We ran Eliashberg theory (on r2SCAN's linear response, with PBEsol's spin-orbit correction) on Ac3S4 (space group I-43d) (spin-orbit: if heavy) and found that its clean-limit coherence length (r2SCAN, with any SOC correction) is 3 nm, its relative width of the superconducting gap distribution on the Fermi surface in r2SCAN, with any spin-orbit coupling correction is 9 % and its λ⟨ω²⟩ (r2SCAN, with any SOC correction) is 379 meV².